r²SCAN run on W2AlC in P63/mmc, No. 194 finished: volume of the unit cell = 105.1 Å³, number of atoms in the cell = 8